Computed values

optB86b-vdW run on 3R-NbS2 finished: sliding energy barrier = 1.37 meV/Å^2, interlayer slip barrier (harder-to-shear interface if there are two) = 1.37 meV/Å^2
r2SCAN meta-GGA run on ZrNi6Al (P4/mmm), at 4 GPa finished: softest optical mode frequency at q = 0 (negative if unstable) = 147.2 1/cm
r2SCAN meta-GGA run on YSc4Ni5 (P4/mmm) finished: ρλ figure of merit along the worst transport axis = 25.8 ×10⁻¹⁶ Ω m²
PBEsol+DMFT run on Mn6CoNi3 (P4mm) finished: largest lasting magnetic moment of any d shell in the paramagnetic regime = 2.243 μB, largest instantaneous d-shell moment m_inst = 2.838 μB
rev-vdW-DF2 run on ZnCd3S2Se2 (Cm) finished: ΔH_mix relative to Cd2SSe (Cm) and Zn2SSe (Cm) = 14.66 meV atom⁻¹
r²SCAN+rVV10 run on Ca2Sn2As3 (C2/m) finished: D(EF) = 0.20 per eV per atom
r2SCAN meta-GGA run on CuSnSbS4 (Imma), at 300 K (remark: metallic, and in good metals electrons carry most of the heat; the lattice part leaves out scattering by electrons, so may be too high) finished: phonon thermal conductivity in the a direction inside one 100 nm grain = 1.5 W/(m K), b-axis lattice thermal conductivity of a single 100 nm grain = 1.4 W/(m K), single-grain lattice thermal conductivity κl (c axis, 100 nm grain) = 1.3 W/(m K)
r²SCAN with HSE06's shift run on a-Ta2O5–ZrO2 (35.1 mol% Ta2O5, 64.9 mol% ZrO2) (remark: a learned potential made the glass) finished: calculated Tauc gap = 4.784 eV, refractive index at a wavelength of 633 nm = 2.157
r²SCAN+U run on SrV3O7 (Pnma), at 600 K finished: phonon thermal conductivity along the a axis = 1.1 W/(m K), b-axis lattice thermal conductivity = 2.6 W/(m K), κL along c = 2.0 W/(m K)
r2SCAN meta-GGA run on Ta2Pt3S8 (Pbam), at 300 K finished: median group velocity of heat-carrying phonons along the direction of lowest thermal conductivity = 1.2 km/s, median lifetime of phonons carrying heat along the worst-conducting direction = 97 ps
r2SCAN meta-GGA run on Ti3Te (I-4) finished: mean atomic volume = 18.4 Å^3/atom
DFT (PBEsol) run on ScCo2Al (Pm-3m) finished: bulk modulus B0 = 158 GPa